DFT results

At the DFT (r2SCAN) level, Mn7Co11C2 [P4_2/m] shows a conventional cell volume of 452.4 Å³, a number of formula units Z of 2 and a volume per atom of 11.31 Å³.